DFT results

At the DFT (PBEsol) level, KLi2Sb in Fm-3m shows an electron effective mass m* of 0.47 m₀.
According to DFT-LDA, rhombohedral sodium azide (at 5 GPa) has an electron effective mass m* of 1.40 m₀.
According to DFT (PBE), Li2ZrN2 in P-3m1 (-1.6% biaxial strain in the (0001) plane) has an electron effective mass m* of 0.65 m₀.
According to r2SCAN meta-GGA, In3AsSe2S in R3m has an electron effective mass m* of 0.11 m₀.
At the DFT (PBEsol) level, half-Heusler ZrCoSb in F-43m (on the lattice of ZrCoBi) shows an electron effective mass m* of 1.75 m₀.
According to RPBE, PtGeO3 in Cc has an electron effective mass m* of 0.75 m₀.
At the r2SCAN meta-GGA level, Ca2CdP2 in Cmc21 shows an electron effective mass m* of 0.46 m₀.
At the DFT-LDA level, InB2N3 in P3m1 shows an electron effective mass m* of 0.34 m₀.
At the r2SCAN+rVV10 level, trigonal antimony(III) iodide shows an electron effective mass m* of 1.00 m₀.
According to rev-vdW-DF2, CrMoO6 in P21/m (-1.5% biaxial strain in the (001) plane) has an electron effective mass m* of 1.37 m₀.
According to r2SCAN+rVV10, TlLaSe2 in Fd-3m has an electron effective mass m* of 0.74 m₀.
According to r2SCAN meta-GGA, BaNbO2N in Ima2 has an electron effective mass m* of 0.24 m₀.
At the WC level, Al3AsSb2 in P3m1 (-1.5% uniaxial strain along [0001]) shows an electron effective mass m* of 0.11 m₀.
According to GLLB-SC, fluorite calcium difluoride has an electron effective mass m* of 0.62 m₀.
According to DFT (PBE), defect chalcopyrite cadmium aluminum sulfide has an electron effective mass m* of 0.26 m₀.
At the DFT (PBE) level, GaAl2N3 in I4/mmm (+3% uniaxial strain along [100], other dimensions held) (remark: doubtful) shows an electron effective mass m* of 0.35 m₀.
At the r2SCAN meta-GGA level, stannous iodide (SnI2) in C2/m shows an electron effective mass m* of 0.34 m₀.
At the SCAN level, silicon(IV) selenide (SiSe2) in P3221 shows an electron effective mass m* of 0.46 m₀.
At the DFT-LDA level, rock-salt calcium monoselenide in Fm-3m shows an electron effective mass m* of 0.37 m₀.
According to r2SCAN meta-GGA, GaAlP2 in P-4m2 (+3.6% biaxial strain in the (110) plane) has an electron effective mass m* of 0.34 m₀.
According to GLLB-SC, InAl2BN4 in P-42m (+1% uniaxial strain along [001]) has an electron effective mass m* of 0.28 m₀.
According to DFT-LDA, wurtzite aluminium nitride in P63mc (+2% biaxial strain in the (0001) plane) has an electron effective mass m* of 0.32 m₀.
According to r2SCAN+D3(BJ), a two-dimensional (2D) nanosheet of Hf2Sn2S3Se5 in Cm (2 layers) has an electron effective mass m* of 0.63 m₀.
At the WC level, ZrTiN2Cl2 in Pmm2 (remark: doubtful) shows an electron effective mass m* of 0.46 m₀.